In4SbAs3 (P-43m) by PBE -> energy relative to the composition-weighted average of InAs and InSb in their F-43m forms 16.86 meV atom⁻¹